Simulation summary

Sn₃Si (tin silicide) (space group #156) was studied in LAK, where its unit-cell volume equals 131.8 Å³, its number of formula units Z equals 1 and its volume per atom equals 32.95 Å³. NaCd4As3 (space group R-3m) was studied in DFT (r2SCAN), where its volume of the unit cell (hexagonal axes, Z = 3) equals 590.4 Å³ and its volume per atom equals 24.60 Å³. Within r²SCAN+D3(BJ), MgCdZn₂Te₄ (magnesium cadmium zinc telluride) (space group #38) is found to have a cell volume V of 494.2 Å³ and a number of atoms in the cell of 16. Ti₂Ge (titanium germanide) (space group #139) was studied in BEEF-vdW, where its unit cell volume (6 atoms) equals 96.44 Å³. anti-Ruddlesden-Popper Na₄OI₂ was studied in r²SCAN+D4, where its conventional cell volume equals 339.3 Å³ and its number of atoms in the cell equals 14. Au5Li (space group P4/mmm) was studied in SOGGA, where its conventional cell volume equals 95.68 Å³ and its number of formula units Z equals 1. CeRhIn intermetallic (space group #189) was studied in DFT (PBEsol), where its volume of the conventional unit cell (Z = 3) equals 190.2 Å³. FeAu2Cu (space group P4/mmm) was studied in TM, where its conventional cell volume equals 57.56 Å³ and its number of formula units Z equals 1.